Calculated properties

CsIn$_{5}$S$_{8}$ (C2/m) by r2SCAN+rVV10 → Fröhlich electron–LO-phonon coupling constant α for the conduction band 1.21, Fröhlich polaron binding energy for electrons 30.6 meV, large-polaron mass m$_{pol}$ (electrons) 0.253 mₑ, hole Fröhlich coupling constant α 2.87, large hole polaron binding energy 75.3 meV, hole large-polaron effective mass 2.104 mₑ